r²SCAN with spin-orbit coupling gives tetragonal Zn2SiTe4 (space group I-42m, No. 121) a Rashba-like share of the spin pattern at the bottom of the conduction band (r2SCAN meta-GGA) of 0.00 %, a fraction of the CBM spin texture along a single axis (r2SCAN) of 50 %, a r2SCAN overall share of conduction-band-edge spins along a single axis of 50 % and a valley splitting at the valence band maximum (r2SCAN) of 0.000 meV.